1. TiWCoPt (space group Pmmm): SevenNet-l3i5 (machine-learned potential) (remark: doubtful: it relaxed to a cell whose proportions differ from the given one's by over 8%) volume of the unit cell (4 atoms) 57.17 Å³
2. zinc sulfide (space group P42/mnm, tetragonal): GAM volume of the unit cell 173.7 Å³, number of formula units Z 4
3. NiO2 (space group I41/amd): r²SCAN+rVV10 volume of the conventional unit cell (Z = 4) 115.9 Å³, volume per atom 9.662 Å³
4. GaBi (space group R-3m): r²SCAN+SOC conventional cell volume (hexagonal axes, 6 atoms) 161.4 Å³